- SiGe (93.75% Ge)/Si heterojunction (substrate: Si0.5Ge0.5(001)): HSE06 + spin-orbit coupling conduction-band offset (Si minus Si0.0625Ge0.9375) -0.670 eV, valence-band offset (Si0.0625Ge0.9375 minus Si) 0.722 eV, calculated E_g(Si0.0625Ge0.9375) 0.741 eV, calculated E_g(Si) 0.793 eV
- fresnoite-type Rb2V3O8: r2SCAN meta-GGA D_calc 3.39 g/cc, E_hull (compound itself excluded from the hull) -21 meV/atom, E_coh per atom 5.53 eV atom⁻¹